First-principles data

According to DFT-r2SCAN, Zn2HgMgS4 (space group #121) has a mn* parallel to the (001) plane of 0.22 m_e and an electron effective mass along c of 0.23 m_e.

According to DFT-r2SCAN, SnBi3O7 (space group #20) has an effective electron mass in the a direction of 2.5 m_e and an electron effective mass along c of 3.2 m_e.

According to r²SCAN+U, NiCsP3O9 (space group #146) has a mn* parallel to the (001) plane of 30 m_e and an electron effective mass along c of 24 m_e.

At the r²SCAN+rVV10 level, BiSr4PI2 (space group #10) shows a b-axis electron effective mass of 0.39 m_e, an effective electron mass m*e (∥ [101]) of 0.42 m_e and an effective electron mass m*e (∥ [10−1]) of 0.49 m_e.

At the r²SCAN+rVV10 level, HgAg2Cl4 (space group #121) shows a mn* parallel to the (001) plane of 0.35 m_e and an electron effective mass along c of 0.41 m_e.

According to r²SCAN+U, MnTi2P3O12 (space group #167) has an electron effective mass along c of 3.7 m_e.

At the r²SCAN+U level, MoRb2CsF6 (space group #14) shows an effective mass of conduction electrons along a direction inclined 2° to the reciprocal lattice vector a* of 0.50 m_e, a me* at 2° from c of 0.51 m_e and a b-axis electron effective mass of 0.55 m_e.

At the r²SCAN+rVV10 level, ZrSc2Na2Se6 (space group #12) shows an electron effective mass at 3° from the a axis of 0.49 m_e, a b-axis electron effective mass of 0.62 m_e and an electron effective mass along a direction 3° from the reciprocal axis c* of 1.3 m_e.

At the DFT-r2SCAN level, CuBi2AgO2Se2 (space group #115) shows a mn* parallel to the (001) plane of 0.18 m_e and an electron effective mass along c of 0.55 m_e.

According to r²SCAN+rVV10, Ba2HfSe2S2 (space group I4/mmm) has a mn* parallel to the (001) plane of 0.19 m_e.

At the r²SCAN+rVV10 level, Tl4KI5 (space group #71) shows a b-axis electron effective mass of 0.34 m_e, an effective electron mass in the a direction of 0.38 m_e and an electron effective mass along c of 1.3 m_e.

At the r²SCAN+U level, VZnBaF7 (space group #14) shows a me* at 11° from c of 38 m_e.

At the r²SCAN+rVV10 level, PuTlLiCl5 (space group #15) shows an electron effective mass along c of 8.8 m_e.

At the r²SCAN+U level, NiSn(BO3)2 (space group R-3) shows a mn* parallel to the (001) plane of 0.52 m_e and an electron effective mass along c of 1.1 m_e.

At the r²SCAN+rVV10 level, Rb2CePd3S6 (space group Fmmm) shows an effective electron mass in the a direction of 7.5 m_e and an electron effective mass along c of 8.4 m_e.

According to r²SCAN+rVV10, ScCe2K3S6 (space group #12) has an effective electron mass at 8° to the [101] direction of 0.93 m_e, a b-axis electron effective mass of 0.95 m_e and an effective electron mass at 4° to the [10−1] direction of 1.1 m_e.